DFT results

According to DFT-HSE06, CaZnW2O8 (space group I-4) has a highest phonon frequency at q = 0 for the cell used in the calculation of 941.3 cm-1.

At the HSE06, of the electrons alone, at long wavelengths level, trigonal BaZnO2 (space group #152) shows a birefringence of 0.006 and a real part of the refractive index of 1.898.

According to DFT-r2SCAN, tetragonal Nb2CuZn5 (space group #123) has an E_f of -0.11 eV atom⁻¹.

According to DFT-r2SCAN, monoclinic CeAc2PaN4 (space group #10) has an electronic density of states N(EF) with SO coupling of 0.43 per eV per atom.